First-principles data

P-4m2 AlInAs2(100) [zincblende (110)] on Pnma SrGd2O4(001) | r²SCAN+rVV10 | work of separation 1.02 J/m² | shortest distance across 1.76 Å | interface dipole 1.63 eV
AuP2 (C2/c, #15) | r2SCAN meta-GGA | mean Bader charge (Au) -0.05 e | mean Bader charge (P) 0.03 e
Ba2ScMoO6 (P42/mnm) | r²SCAN+U | bulk modulus 158 GPa
CrB-type BaPb | DFT-LDA | energy of formation -0.66 eV per atom [measured: formation enthalpy -150 kJ/mol]
a-Ta0.6Sc0.4O2.1 on 4H-SiC | r²SCAN with hybrid band edges (remark: a learned potential made the glass) | hole barrier 2.132 eV
VPd5Cu4 (Pmma, #51) | r2SCAN meta-GGA | electrons per atom (filled shells, V 3d) 3.7 | band centre from the Fermi level (filled shells, V 3d) -2.07 eV | electrons per atom (filled shells, Pd 4d) 9.4 | band centre from the Fermi level (filled shells, Pd 4d) -2.96 eV | electrons per atom (filled shells, Cu 3d) 9.8 | band centre from the Fermi level (filled shells, Cu 3d) -2.17 eV
CaSbAsO6 (P312, #149) | r2SCAN meta-GGA | shear modulus (Hill average) 64.06 GPa | Young's modulus (Hill average) 163.4 GPa | elastic constant C11 293.3 GPa | elastic constant C12 127.5 GPa | elastic constant C13 58.81 GPa
Pt3W on amorphous Al2O3 | r²SCAN with HSE06 band edges (remark: a learned potential made the glass; doubtful) | hole barrier 3.259 eV
PbBi2Te2S2 (R-3m, #166) | r²SCAN+rVV10 | energy above hull 0.0 meV/atom | cohesive energy 3.20 eV/atom | density 7.40 g/cm³ | formation energy with spin-orbit coupling -0.336 eV/atom [measured: PbBi2Te2S2 (aleksite, P-3m1): density 7.59 g/cm³ (calculated from X-ray cell)]
LiNbCu4 (F-43m, #216) | HSE06 hybrid DFT | energy of formation 0.22 eV per atom
HgBr (I4/mmm) | r²SCAN+rVV10 | electron density of states mass 0.78 m_e | effective density of conduction states at 300 K 1.7e+19 per cm³ | distance to the next conduction band 4.10 eV | hole mass 0.87 m_e | hole density of states mass 3.8 m_e | effective density of valence states at 300 K 1.9e+20 per cm³
Ag2Ga2SeS3 (C2, #5) | r2SCAN meta-GGA | lattice thermal conductivity in its best direction at 300 K by the Boltzmann equation in r2SCAN 0.86 W/(m K)